Calculated properties

Compound & Symmetry & Method & Remark & Result \\
\hline
ScTa5 & C2/m & HISS & - & cell volume (12 atoms) 228.9 Å³; volume per atom 19.07 Å³ \\
NaNbO$_3$ & Pna2$_1$ & CHGNet 0.3.0 (machine-learned potential) & - & cell volume (20 atoms) 251.0 Å³ \\
BaTi$_3$O$_7$ & P$\bar{1}$ & r²SCAN & - & cell volume (Z = 2) 276.1 Å³ \\
Cs$_2$PbO$_3$ & Cmcm & MACE-MPA-0+D3(BJ) (machine-learned potential) & - & cell volume (Z = 4) 543.7 Å³; volume per atom 22.66 Å³ \\
ZrNi$_2$Be$_3$ & P6/mmm & r²SCAN & - & cell volume 204.3 Å³; number of atoms in the cell 18; volume per atom 11.35 Å³ \\
AuIn3P2Te2 & P-4m2 & N12 & - & cell volume 229.9 Å³; number of formula units Z 1; volume per atom 28.74 Å³ \\
Sc$_3$AsSe$_3$ & Pm$\bar{3}$m & r²SCAN+rVV10 & - & cell volume 156.9 Å³; number of formula units Z 1 \\
Sc$_5$CuSe$_8$ & F$\bar{4}$3m & HSE06 & - & cell volume 1371 Å³; number of formula units Z 4 \\
Cu$_3$(PF$_6$)F$_6$ & Im$\bar{3}$m & r²SCAN & - & cell volume 424.6 Å³; number of formula units Z 2 \\
La4Ni2Zn2BC & I4/mmm & HSE06 & - & cell volume 436.5 Å³; number of formula units Z 2 \\
LaRuSn$_3$ & I4mm & PBEsol & - & cell volume (10 atoms) 245.1 Å³ \\
CaCo$_2$SiP & Fmm2 & OFR2 & - & cell volume 280.4 Å³; number of atoms in the cell 20; volume per atom 14.02 Å³ \\
MnAlB & C2/m & PET-OMat-S (machine-learned potential) & - & cell volume 125.9 Å³; number of formula units Z 4; volume per atom 10.49 Å³ \\
ordered Cs$_{0.2}$K$_{0.8}$H & C2/m & r²SCAN & - & cell volume 491.9 Å³; number of atoms in the cell 20; volume per atom 24.59 Å³ \\
Fe$_3$Ni$_5$Pt$_8$ & Amm2 & PET-OMat-S (machine-learned potential) & - & cell volume 422.0 Å³; number of atoms in the cell 32 \\
monoclinic SmNbO$_4$ & - & SevenNet-l3i5+D3(BJ) (machine-learned potential) & - & cell volume (Z = 4) 314.1 Å³; volume per atom 13.09 Å³ \\
Zn4SSeTe2 & I-4, #82 & PBEsol & - & cell volume 384.5 Å³; number of atoms in the cell 16; volume per atom 24.03 Å³ \\
V$_7$Rh$_6$ & R$\bar{3}$m & SevenNet-0 (machine-learned potential) & - & cell volume (hexagonal axes) 568.3 Å³; number of formula units Z 3 \\
ZrVW & Imma & PBEsol & - & cell volume 204.6 Å³; number of atoms in the cell 12; volume per atom 17.05 Å³ \\
ZnInGaSnN$_4$ & Pm & vdW-DF2 & - & cell volume (Z = 1) 119.1 Å³ \\
Hf2WC3 & I4/mmm & PBEsol & - & cell volume (Z = 2) 137.4 Å³; volume per atom 11.45 Å³ \\
Ge2OF4 & Cc & r²SCAN+rVV10 & - & cell volume 457.2 Å³; number of formula units Z 4; volume per atom 16.33 Å³ \\
Fe$_7$Si$_4$O$_{16}$ & P2$_1$/c & r²SCAN+U & - & cell volume 592.9 Å³; number of atoms in the cell 54; volume per atom 10.98 Å³ \\
Li$_2$CaTiO$_4$ & I$\bar{4}$2m & PBE & - & cell volume (16 atoms) 185.3 Å³ \\
HfPd$_2$Zn & I4/mmm & r²SCAN & - & cell volume 126.1 Å³; number of formula units Z 2; volume per atom 15.76 Å³ \\
Fe$_2$Co$_2$MnNi & P4/mmm & MACE-MPA-0 (machine-learned potential) & - & cell volume 70.91 Å³; number of formula units Z 1 \\
CsCuO & Cmcm & r²SCAN & - & cell volume 314.0 Å³; number of atoms in the cell 12 \\
eta-AuSn4 & Ccce & PBEsol & - & cell volume 496.8 Å³; number of formula units Z 4; volume per atom 24.84 Å³ \\
NbIrTiAl & F$\bar{4}$3m & r²SCAN & not the ground state & cell volume (16 atoms) 252.3 Å³ \\
PdAlO2 & R-3m & BEEF-vdW & - & cell volume (hexagonal axes, Z = 3) 130.0 Å³ \\
Zr$_3$TiO$_8$ & C222 & PBEsol & - & cell volume 324.8 Å³; number of formula units Z 2 \\
CaCo$_3$B & Pm$\bar{3}$m & r²SCAN+rVV10 & - & cell volume (Z = 1) 64.43 Å³ \\